Calculated properties

Fe2Sn(PO4)3 in R-3c, No. 167 by r²SCAN+U => Pugh ratio (K/G) 2.43, speed of sound (longitudinal) 7.45 km s⁻¹, shear sound velocity 3.84 km s⁻¹, Debye-averaged speed of sound 4.30 km s⁻¹, Debye temperature T_D 549 K, κ_ph,min 1.5 W/mK
luzonite-type InGa3N4, Ga interstitial, equilibrated with the crystal's decomposition phases by r²SCAN with HSE06 band edges (remark: further charges may be stable) => defect formation energy at the valence band maximum (q = +2) 2.24 eV, defect formation energy at the valence band maximum (q = +1) 4.32 eV, defect formation energy at the valence band maximum (q = 0) 6.45 eV
NbCoB4 in P6/mmm, No. 191 by r²SCAN => absolute value of eQV_zz/h at the cobalt nucleus 43.8 MHz, highest Co NQR frequency 9.39 MHz, main component V_zz of the EFG tensor at B 0.64 ×10²¹ V/m², EFG asymmetry parameter η at the B site 0.00, absolute value of eQV_zz/h at the boron nucleus 0.628 MHz, highest B NQR frequency 0.314 MHz
VFeCoNi in Pmmm, No. 47 by LDA => orbital moment of the most magnetic element 0.045 μ_B
AuAsSe in P21/c, No. 14 by r²SCAN+rVV10 => electron effective mass along a direction 2° from [101] 0.11 m₀, electron effective mass along a direction 2° from [10−1] 0.27 m₀, electron mass parallel to the b-axis 0.44 m₀
ZrCuZn5 in P4/mmm, No. 123 by r²SCAN => average interband dielectric loss factor ε″ over the 800–2500 nm band 31
In2Ti6Si2O(PO4)12 in R-3 by r²SCAN => number of 5s electrons per indium atom in filled states 0.5, VBM-referenced center of mass of the occupied In 5s partial DOS -6.72 eV, number of 5p electrons per indium atom in filled states 0.7, VBM-referenced center of mass of the occupied In 5p partial DOS -5.02 eV, number of 3d electrons per titanium atom in filled states 1.9, VBM-referenced center of mass of the occupied Ti 3d partial DOS -3.89 eV
LiBaNpF8 in I-4 by r²SCAN => energy above the convex hull 35 meV per atom, cohesive energy of the solid 5.03 eV/atom, density ρ 5.12 g/cm3, heat of formation with spin-orbit effects included -3.681 eV/atom
RaNiCm2O5 in Immm by r²SCAN+U => heat of formation -2.90 eV/atom
Cr2CoPt8 in C2/m by r²SCAN => average QTAIM charge of Cr 1.12 e, average QTAIM charge of Co 0.75 e, average QTAIM charge of Pt -0.37 e
C32H26CuN8O10 in P-1, No. 2 by HSE06 => computed E_gap 3.76 eV
diopside (calcium magnesium disilicate) by r²SCAN shifted to the HSE06 gap => n (λ = 589 nm, E at 35° to a) 1.66, real part of the refractive index for E ∥ b at 589 nm 1.67, 589 nm refractive index for polarization 51° off the c-axis 1.69 [experiment: refractive index 1.67 (diopside, at 589 nm, anisotropic crystal)]
Sc2PdGa2 in P4/mbm by r²SCAN => heat of formation -0.80 eV/atom
La3CuSiSe7 in P63, No. 173 by r²SCAN+SOC => intrinsic σ/τ along the a axis at 900 K 0.00013 ×10¹⁸ per Ω m s, undoped electrical conductivity over relaxation time along the c axis at 900 K 0.00019 ×10¹⁸ per Ω m s
RbRuS2 in C2/c, No. 15 by HSE06 => maximum absolute site-projected moment within Ru spheres 1.25 μ_B
TaCoRh in P63/mmc by r²SCAN => maximum spin moment within an atomic sphere 0.92 μ_B
Cu2AlBS4 in I-4, No. 82, XPS Cu 2p3/2 signal by HSE06 => E_B referred to the valence-band maximum (VBM) 929.53 eV
TiAuGa in P-6m2, No. 187 by OFR2 => heat of formation -0.45 eV/atom
bcc W(110)/tetragonal ZrH2(101) junction by r²SCAN+rVV10 => ideal work of separation (W_sep) 3.58 J/m2, shortest film–substrate distance 1.93 Å, Φ(film) − Φ(substrate) 1.33 eV
Mn2TaTe6 in C2/m, No. 12 by r²SCAN+rVV10 (remark: metallic, and in good metals electrons carry most of the heat) => Pugh ratio (K/G) 1.99, speed of sound (longitudinal) 2.78 km s⁻¹, shear sound velocity 1.53 km s⁻¹, Debye-averaged speed of sound 1.70 km s⁻¹, Debye temperature T_D 168 K, κ_ph,min 0.36 W/mK
A15 W3Si by PBEsol+SOC => total e–ph coupling constant 0.46, relative contribution of the three lowest phonon branches to λ 12 %, superconducting T_c 0.86 K, superconducting Tc from anisotropic theory 0.89 K, T_c^McMillan 0.96 K, Tc (Allen-Dynes) 0.97 K [experiment: superconducting temperature 1.2 K (A15)]
germanium(II) fluoride (GeF2) in P212121, No. 19 by r²SCAN+D4 => magnetization M 0.00 Bohr magnetons per atom
Ag2CuSbS4 in I-42m, No. 121, neutral Cu monovacancy by r²SCAN => ΔM_tot per vacancy 0.00 μ_B
Sc2ZrAl5 in I4/mmm, No. 139 by r²SCAN => magnetization M 0.08 Bohr magnetons per atom
chalcopyrite GaAlN2 by r²SCAN => powder SHG coefficient 1.98 pm/V, maximum SHG coefficient d for parallel pump and harmonic polarizations 2.71 pm/V, Miller's ratio 0.036 pm/V
Ba2Rh5Sb4 in Fmmm, No. 69 by r²SCAN => number of 5p electrons per barium atom in filled states 6.0, barium 5p band centre (filled states only, Fermi level at zero) -13.76 eV, number of 4d electrons per rhodium atom in filled states 8.6, rhodium 4d band centre (filled states only, Fermi level at zero) -2.51 eV, number of 5s electrons per antimony atom in filled states 1.6, antimony 5s band centre (filled states only, Fermi level at zero) -10.23 eV
CeCr3(BO3)4 in R32, No. 155 by r²SCAN+U => main component V_zz of the EFG tensor at Cr 1.07 ×10²¹ V/m², EFG asymmetry parameter η at the Cr site 0.72, absolute value of eQV_zz/h at the chromium nucleus 3.89 MHz, highest Cr NQR frequency 2.11 MHz
La3CdAlS7 in P63, No. 173 by r²SCAN => Fröhlich coupling constant α for electrons 2.21, stabilisation energy of the electron polaron 77 meV, polaron effective mass m*_p (electron) 1.7 m₀, averaged LO-phonon energy E_LO 34 meV
Ba2LaV2O7 in I4/mmm, No. 139 by r²SCAN => density ρ 6.40 g/cm3, formation energy with respect to competing phases 7 meV per atom, cohesive energy of the solid 6.21 eV/atom
LaSbS2Br2 in P21/c, No. 14, F on the S site, 4e site (0.16, 0.07, 0.81) by r²SCAN+rVV10 with HSE06 band edges => ZPL energy for hole capture by the 0 charge state 1.59 eV, relaxation energy E_rel (hole capture, initial charge 0) 0.66 eV, ⟨ħω⟩ (h⁺ capture, initial q = 0) 20 meV, lower-bound estimate of the Huang–Rhys parameter S for hole trapping in charge state 0 33.4, classical nonradiative hole-trapping barrier (defect charge 0 before capture) 0.32 eV, emission peak energy for radiative hole capture in charge state 0 0.93 eV
BaCuS3 in P21, at 300 K by r²SCAN+rVV10 (remark: metallic, and in good metals electrons carry most of the heat; the lattice part leaves out scattering by electrons, so may be too high) => κ_L along a in a single 100 nm grain 1.5 W/mK, lattice thermal conductivity along the b axis within a single 100 nm grain 1.3 W/mK, grain-interior phonon thermal conductivity parallel to c at 100 nm grain size 0.97 W/mK
YGa4 in Imma, No. 74 by r²SCAN => real permittivity ε′ at 633 nm -20, imaginary dielectric function ε_2(633 nm) 40